Calculations on La₈AuAl₂ (C2/m, No. 12) with r2SCAN yield an unscreened Drude plasma energy of 2.19 eV, a minimum Drude plasma frequency over polarization directions of 1.95 eV, a first (lowest) plasmon energy of 11.47 eV, a localized surface plasmon resonance quality factor −ε1/ε2 at 633 nm of 0.40, a solar absorptivity of the opaque material of 34 % and a daylight transmission at 10 nm thickness of 20 %.
Calculations on Sc4GaSe2S (P2/m) with r2SCAN yield an unscreened Drude plasma energy of 3.56 eV, a minimum Drude plasma frequency over polarization directions of 3.22 eV, a first (lowest) plasmon energy of 17.91 eV, a solar absorptivity of the opaque material of 55 %, a daylight transmission at 10 nm thickness of 42 % and a width of the photon-energy range with hyperbolic dispersion of 0.00 eV.
With r2SCAN, we obtain for RhTi₆N₄ (Cmcm, No. 63) an unscreened Drude plasma energy of 3.16 eV, a minimum Drude plasma frequency over polarization directions of 2.54 eV, a first (lowest) plasmon energy of 11.88 eV, a localized surface plasmon resonance quality factor −ε1/ε2 at 633 nm of 0.28, a solar absorptivity of the opaque material of 40 % and a daylight transmission at 10 nm thickness of 28 %.
Calculations on ScGa₅ (Cmmm, No. 65) with r2SCAN yield an unscreened Drude plasma energy of 6.73 eV, a minimum Drude plasma frequency over polarization directions of 6.07 eV, a first (lowest) plasmon energy of 14.26 eV, a localized surface plasmon resonance quality factor −ε1/ε2 at 633 nm of 0.66, a solar absorptivity of the opaque material of 22 % and a daylight transmission at 10 nm thickness of 10 %.
With r2SCAN, we obtain for Y₂Pd₂In (C2/c, No. 15) an unscreened Drude plasma energy of 3.19 eV, a minimum Drude plasma frequency over polarization directions of 2.58 eV, a first (lowest) plasmon energy of 12.06 eV, a localized surface plasmon resonance quality factor −ε1/ε2 at 633 nm of 0.57, a solar absorptivity of the opaque material of 40 % and a daylight transmission at 10 nm thickness of 37 %.
With r2SCAN, we obtain for Mg2Zn4Ga3 (P-1) an unscreened Drude plasma energy of 6.90 eV, a minimum Drude plasma frequency over polarization directions of 6.12 eV, a first (lowest) plasmon energy of 13.23 eV, a localized surface plasmon resonance quality factor −ε1/ε2 at 633 nm of 0.66, a solar absorptivity of the opaque material of 23 % and a daylight transmission at 10 nm thickness of 10 %.
Calculations on Mg3Au4Zn2 (C2/m) with r2SCAN yield an unscreened Drude plasma energy of 7.26 eV, a minimum Drude plasma frequency over polarization directions of 6.71 eV, a first (lowest) plasmon energy of 9.32 eV, a localized surface plasmon resonance quality factor −ε1/ε2 at 633 nm of 1.3, a solar absorptivity of the opaque material of 21 % and a daylight transmission at 10 nm thickness of 25 %.
With r2SCAN, we obtain for CoSn₂ (I4/mcm, No. 140) an unscreened Drude plasma energy of 3.73 eV, a first (lowest) plasmon energy of 15.48 eV, a solar absorptivity of the opaque material of 43 %, a daylight transmission at 10 nm thickness of 21 %, a width of the photon-energy range with hyperbolic dispersion of 0.00 eV and an average interband dielectric loss factor ε″ over the 800–2500 nm band of 39.
With r2SCAN, we obtain for Ba2Sn3Sb (Fmmm) an unscreened Drude plasma energy of 3.57 eV, a minimum Drude plasma frequency over polarization directions of 3.03 eV, a first (lowest) plasmon energy of 10.40 eV, a solar absorptivity of the opaque material of 49 %, a daylight transmission at 10 nm thickness of 29 % and a width of the photon-energy range with hyperbolic dispersion of 0.00 eV.
Calculations on Ca₂LaGa₄ (Immm, No. 71) with r2SCAN yield an unscreened Drude plasma energy of 2.86 eV, a minimum Drude plasma frequency over polarization directions of 1.66 eV, a first (lowest) plasmon energy of 12.69 eV, a solar absorptivity of the opaque material of 50 %, a daylight transmission at 10 nm thickness of 28 % and a width of the photon-energy range with hyperbolic dispersion of 0.00 eV.
With r2SCAN, we obtain for CaIrGa₃Al (Pmma, No. 51) an unscreened Drude plasma energy of 3.80 eV, a minimum Drude plasma frequency over polarization directions of 3.09 eV, a first (lowest) plasmon energy of 14.68 eV, a solar absorptivity of the opaque material of 47 %, a daylight transmission at 10 nm thickness of 15 % and a width of the photon-energy range with hyperbolic dispersion of 0.00 eV.
Calculations on RuIr₂ (Immm, No. 71) with r2SCAN yield an unscreened Drude plasma energy of 9.23 eV, a minimum Drude plasma frequency over polarization directions of 8.95 eV, a localized surface plasmon resonance quality factor −ε1/ε2 at 633 nm of 0.58, a solar absorptivity of the opaque material of 21 %, a daylight transmission at 10 nm thickness of 8 % and a width of the photon-energy range with hyperbolic dispersion of 0.00 eV.